Simulation summary

| formula | symmetry | system | theory | result |
|---|---|---|---|---|
| CdS (cadmium sulfide) | R3m | under biaxial strain of +2.25% in the (0001) plane | MACE-MPA-0 (machine-learned potential) | wavenumber of the lowest-lying optical phonon at the Brillouin zone centre (negative if imaginary) 28.46 cm-1 |
| Ag$_{2}$K$_{2}$NpS$_{4}$ | C2/m | - | DFT-HSE06 | computed band gap E$_{g}$ 1.84 eV |
| GeSi$_{2}$ | P-3m1 | under biaxial strain of +3% in the (0001) plane | HSE12 | computed direct band gap 1.416 eV |
| NaUBr6 | C2 | - | r2SCAN+U | modulus of the U atomic spin moment with SO coupling 1.13 μ_B |